DFT results

compound & symmetry & functional & result \\
\hline
Na2CeVO4 & #10 & r2SCAN+SOC & orbital moment μ_L of V for b-axis magnetisation -0.027 Bohr magnetons \\
CrNb3Se6 & #182 & r2SCAN+SOC & Cr orbital magnetic moment (spin quantization axis along c) -0.004 Bohr magnetons \\
FeRh4Ga5 & P4/mmm & r2SCAN+SOC & Fe orbital magnetic moment (spin quantization axis along c) 0.055 Bohr magnetons \\
V2Rh3Pt3 & Pmmm & r2SCAN+SOC & V orbital magnetic moment (spin quantization axis along c) 0.005 Bohr magnetons \\
AlCrV2O6 & #146 & r2SCAN+SOC & Cr orbital magnetic moment (spin quantization axis along c) -0.024 Bohr magnetons; orbital moment of Cr for a-axis magnetisation -0.023 Bohr magnetons \\
V4SbSe8 & #119 & r2SCAN+SOC & V orbital magnetic moment (spin quantization axis along c) -0.020 Bohr magnetons; orbital moment of V for a-axis magnetisation -0.020 Bohr magnetons \\
CoGa2TeO8 & #65 & r2SCAN+SOC & Co orbital magnetic moment (spin quantization axis along c) 0.026 Bohr magnetons; orbital moment μ_L of Co for b-axis magnetisation 0.005 Bohr magnetons \\
Zr3Fe2Co & #65 & r2SCAN+SOC & Co orbital magnetic moment (spin quantization axis along c) 0.051 Bohr magnetons; orbital moment of Co for a-axis magnetisation 0.050 Bohr magnetons \\